Computed values

| Compound | Symmetry | Functional | Remark | Result |
|---|---|---|---|---|
| C8H12FNO4S | P-1 | r²SCAN+rVV10 | - | elastic constant C11 27.5 GPa; elastic constant C12 12.3 GPa; elastic constant C13 9.5 GPa; elastic constant C22 24.9 GPa; elastic constant C23 9.1 GPa; elastic constant C33 18.1 GPa |
| Tl2NdSmS4 | P2/m | r²SCAN+rVV10 shifted to the HSE06 gap | 4f levels left out | computed absorption onset relative to the band gap 0.89 eV; energy at which direct absorption first reaches 10 per micrometre 3.81 eV; linear absorption coefficient (direct transitions, 589 nm) 0.00 per μm; photovoltaic efficiency limit of a 0.5 μm film from direct optical transitions 3.1 % |
| indium gallium aluminum phosphide (InGaAl2P4) | I-4, No. 82 | DFT (LDA) | - | enthalpy of mixing ΔH_mix from the I-42d end members InAlP2 and GaAlP2 6.769 meV atom⁻¹ |
| La2NiIr3Ge4 | P-4m2 | DFT (r2SCAN) | - | density of electronic states at ε_F 0.52 per eV per atom |